DFT-r2SCAN predicts that Ca1 Ni1 Sc2 (P4/nmm) (remark: the magnetic order is undecided) has a magnetic moment of 0.1 μB/formula unit.